When the La-Ni-Rh-Ga compound La2NiRh3Ga4 (space group #115) is calculated with DFT (r2SCAN), the electronic density of states at the Fermi level N(EF) is 0.60 per eV per atom.
We ran HSEsol on Mn2MoS2Se4 (space group P3m1) and found that its calculated band-gap energy is 0.00 eV.
When the Sc-Rh-Cu compound Sc6RhCu2 (space group #71) is calculated with DFT (r2SCAN), the number of interstitial electrons per formula unit is 0.56.
We ran DFT (r2SCAN) on As migration by the vacancy mechanism in SiC (space group F-43m) (3C, on Si's site, paired with a vacancy of Si, charge +1) (remark: With closed shells: In r2SCAN the search met a form with two or more host atoms on other elements' sites, 2.7 eV under the path's top; only the highest hops were relaxed with spin polarisation; At the saddle of hop 3, ⟨S²⟩ is above 1, so a quintet or higher spin is mixed in too; At the saddle of hop 3 the triplet is lower still, by 0.04 eV, so the defect may change its spin there; At the saddle of hop 2, ⟨S²⟩ is above 1, so a quintet or higher spin is mixed in too; At the saddle of hop 2, a fresh start with opposite moments came out 0.13 eV above the relaxed run, with a largest force of 0.38 eV/Å) and found that its highest saddle-point energy for solute jumps is 6.18 eV.
When the Ca-Mg-Zn compound CaMg9Zn3 (space group #12) is calculated with DFT (r2SCAN), the mean Bader basin volume V_Bader of Ca is 16.8 Å3, the mean Bader basin volume V_Bader of Mg is 12.5 Å3 and the mean Bader basin volume V_Bader of Zn is 47.5 Å3.
We ran r²SCAN+rVV10 on amorphous B6CN3 (ρ = 2.279 g/cm³) (remark: a learned potential made the glass) and found that its mean Z*_B is 1.52 e, its mean Z*_C is -1.99 e and its mean Z*_N is -2.36 e.
We ran DFT (r2SCAN) on UTcNi2 (space group P4/mmm) and found that its Re εr at 633 nm wavelength is 12 and its imaginary part of the dielectric function at 633 nm is 31.
We ran r²SCAN+U on the barium magnesium cobalt fluoride BaMgCoF7 (space group #14) and found that its mean Bader basin volume V_Bader of Ba is 23.2 Å3, its mean Bader basin volume V_Bader of Mg is 4.5 Å3, its mean Bader basin volume V_Bader of Co is 7.2 Å3 and its mean Bader basin volume V_Bader of F is 13.4 Å3.
When the silver indium gallium selenide Ag3InGa2Se6 (space group #82) is calculated with r²SCAN+rVV10, the in-plane (ab) hole effective mass is 0.90 m0 and the hole mass parallel to the c-axis is 0.40 m0.
When a Cd vacancy in Cu2CdGeSe3S (space group #8) is calculated with hybrid DFT (HSE06), the acceptor level (-1/0) above Ev is 0.04 eV, the acceptor level (-1/0) below Ec is 0.98 eV, the double acceptor level (-2/-1) above Ev is 0.17 eV and the double acceptor level (-2/-1) below Ec is 0.85 eV.
We ran linear response in PBEsol on the Y-Pd compound Y3Pd2 (space group #148) and found that its λ is 0.65.
When Cs3TaNb2O6F6 (space group #7) is calculated with DFT (r2SCAN), the k²_max (thickness-shear mode) is 85.1 %, the largest transverse piezoelectric stress coefficient e31,f of a film clamped in plane is 8.12 C/m2 and the max. harvester FoM e31,f²/ε is 82.2 GPa.